First-principles data

Within r2SCAN, SrPt4In6 in I-42m, No. 121 is found to have an unscreened Drude ħω_p of 2.54 eV, a minimum unscreened plasma energy over polarizations of 2.47 eV, a lowest-energy plasmon of 11.56 eV, a solar absorptance αs (opaque) of 50 %, a T_vis of a 10 nm film of 15 % and a spectral width of the hyperbolic regime of 0.00 eV.

Within r2SCAN, MgIn2Ga in P4/mmm, No. 123 is found to have an unscreened Drude ħω_p of 9.04 eV, a minimum unscreened plasma energy over polarizations of 8.93 eV, a lowest-energy plasmon of 11.93 eV, a LSPR quality factor −ε′/ε″ (λ = 633 nm) of 2.0, a solar absorptance αs (opaque) of 11 % and a T_vis of a 10 nm film of 13 %.

Within r2SCAN, YMg3Pd4 in P4/mmm, No. 123 is found to have an unscreened Drude ħω_p of 5.34 eV, a minimum unscreened plasma energy over polarizations of 2.73 eV, a lowest-energy plasmon of 10.95 eV, a LSPR quality factor −ε′/ε″ (λ = 633 nm) of 0.85, a solar absorptance αs (opaque) of 29 % and a T_vis of a 10 nm film of 40 %.

Within r2SCAN, La2BiNF in I-4m2, No. 119 is found to have an unscreened Drude ħω_p of 3.92 eV, a minimum unscreened plasma energy over polarizations of 0.21 eV, a lowest-energy plasmon of 6.66 eV, a solar absorptance αs (opaque) of 58 %, a T_vis of a 10 nm film of 79 % and a spectral width of the hyperbolic regime of 1.31 eV.

Within r2SCAN, Li2Nb2OsIrGa2 in P-4m2, No. 115 is found to have an unscreened Drude ħω_p of 3.68 eV, a minimum unscreened plasma energy over polarizations of 3.61 eV, a lowest-energy plasmon of 0.89 eV, an extent of the optically clear region above the plasmon energy of 0.00 eV, a solar absorptance αs (opaque) of 52 % and a T_vis of a 10 nm film of 19 %.

BaLa2Si6 in P6/mmm, No. 191 was studied in r2SCAN, where its unscreened Drude ħω_p equals 5.00 eV, its minimum unscreened plasma energy over polarizations equals 3.35 eV, its lowest-energy plasmon equals 13.14 eV, its LSPR quality factor −ε′/ε″ (λ = 633 nm) equals 0.82, its solar absorptance αs (opaque) equals 36 % and its T_vis of a 10 nm film equals 39 %.

Within r2SCAN, MgZr2Zn in Cm is found to have an unscreened Drude ħω_p of 3.18 eV, a minimum unscreened plasma energy over polarizations of 2.92 eV, a lowest-energy plasmon of 14.37 eV, a LSPR quality factor −ε′/ε″ (λ = 633 nm) of 0.02, a solar absorptance αs (opaque) of 41 % and a T_vis of a 10 nm film of 21 %.

Within r2SCAN, Sr3Rh8B6 in Fmmm, No. 69 is found to have an unscreened Drude ħω_p of 3.27 eV, a minimum unscreened plasma energy over polarizations of 3.11 eV, a lowest-energy plasmon of 13.00 eV, a solar absorptance αs (opaque) of 50 %, a T_vis of a 10 nm film of 30 % and a spectral width of the hyperbolic regime of 0.00 eV.

Within r2SCAN, Ni3Al2B2 in Cmmm, No. 65 is found to have an unscreened Drude ħω_p of 4.98 eV, a minimum unscreened plasma energy over polarizations of 4.50 eV, a lowest-energy plasmon of 21.23 eV, a solar absorptance αs (opaque) of 47 %, a T_vis of a 10 nm film of 33 % and a spectral width of the hyperbolic regime of 0.00 eV.

Ba3Cu3Ga8 in Immm, No. 71 was studied in r2SCAN, where its unscreened Drude ħω_p equals 3.18 eV, its minimum unscreened plasma energy over polarizations equals 2.96 eV, its lowest-energy plasmon equals 11.41 eV, its LSPR quality factor −ε′/ε″ (λ = 633 nm) equals 0.01, its solar absorptance αs (opaque) equals 42 % and its T_vis of a 10 nm film equals 20 %.

In3Sn in Immm, No. 71 was studied in r2SCAN, where its unscreened Drude ħω_p equals 9.33 eV, its minimum unscreened plasma energy over polarizations equals 8.05 eV, its lowest-energy plasmon equals 11.51 eV, its LSPR quality factor −ε′/ε″ (λ = 633 nm) equals 2.1, its solar absorptance αs (opaque) equals 10 % and its T_vis of a 10 nm film equals 14 %.

ScNi4In in F-43m, No. 216 was studied in r2SCAN, where its unscreened Drude ħω_p equals 3.51 eV, its lowest-energy plasmon equals 13.73 eV, its LSPR quality factor −ε′/ε″ (λ = 633 nm) equals 0.35, its solar absorptance αs (opaque) equals 38 %, its T_vis of a 10 nm film equals 30 % and its mean imaginary dielectric constant ε₂ due to interband transitions at wavelengths of 800 to 2500 nm equals 53.

Sr2Au2Sn in Immm, No. 71 was studied in r2SCAN, where its unscreened Drude ħω_p equals 3.67 eV, its minimum unscreened plasma energy over polarizations equals 1.91 eV, its lowest-energy plasmon equals 9.29 eV, its LSPR quality factor −ε′/ε″ (λ = 633 nm) equals 0.82, its solar absorptance αs (opaque) equals 40 % and its T_vis of a 10 nm film equals 35 %.

Within r2SCAN, ordered Mg0.2Zn0.8Cu3 in P4/mmm, No. 123 is found to have an unscreened Drude ħω_p of 8.46 eV, a minimum unscreened plasma energy over polarizations of 8.25 eV, a lowest-energy plasmon of 10.31 eV, a LSPR quality factor −ε′/ε″ (λ = 633 nm) of 3.5, a solar absorptance αs (opaque) of 17 % and a T_vis of a 10 nm film of 49 %.

ZrTi4Ru in C2/m was studied in r2SCAN, where its unscreened Drude ħω_p equals 2.90 eV, its minimum unscreened plasma energy over polarizations equals 2.51 eV, its lowest-energy plasmon equals 9.50 eV, its solar absorptance αs (opaque) equals 41 %, its T_vis of a 10 nm film equals 16 % and its spectral width of the hyperbolic regime equals 0.00 eV.

Within r2SCAN, ErAlGe in Cmcm, No. 63 is found to have an unscreened Drude ħω_p of 4.32 eV, a minimum unscreened plasma energy over polarizations of 3.48 eV, a lowest-energy plasmon of 15.82 eV, a solar absorptance αs (opaque) of 45 %, a T_vis of a 10 nm film of 21 % and a spectral width of the hyperbolic regime of 0.00 eV.